Simulation summary

- Mg4LaZn (space group Pmma, no. 51): r2SCAN+D4 DOS within ~0.4 eV of E_F 0.505 states/eV per atom
- Ca2Au3In4Si2 (space group Cmmm, no. 65): r2SCAN optical absorption per unit volume of a small spherical particle in water between 400 and 700 nm 16 μm²/μm³, optical absorption per unit volume of a small spherical particle in water between 700 and 1350 nm 6.0 μm²/μm³
- RhSi2O(PO4)3 (space group P321): HSE06 calculated bandgap energy 4.38 eV
- ZnFe2V3O11 (space group P-1, no. 2): r2SCAN+U electron effective mass m* 34.00 m₀
- Sr12Ag6In (space group Im-3, no. 204): r2SCAN interstitial electron count per f.u. 1.00
- La4GeSb (space group P2_1/m, no. 11): r2SCAN Fermi-level DOS including spin-orbit effects 0.69 per eV per atom
- CaSnF6 (space group Fm-3m), (110) surface, ending in 2 F over CaSnF2, from the bulk band edges: HSE06 surface ionisation energy 11.59 eV
- RhGeAs (space group Pmn21), no spin: r2SCAN calculated bandgap energy 0.00 eV
- Mg3Pt4Ga (space group I4/mmm, no. 139): r2SCAN C11 237 GPa, C12 122 GPa, C13 113 GPa, C33 213 GPa, C44 83.9 GPa, C66 110 GPa
- C14H10N4O4 (space group P-1, no. 2), -2.4% uniaxial strain along [100]: rVV10 strain energy 0.196 meV atom⁻¹, σ (uniaxial, tension positive) -0.302 GPa
- Rh4PdPt5 (space group P4/mmm): r2SCAN density of electronic states at ε_F 1.28 per eV per atom
- RhAg (space group P-3m1, no. 164): HSE06 DOS within ~0.2 eV of E_F 0.629 states/eV per atom, mean Fermi speed 5.506 10⁵ m/s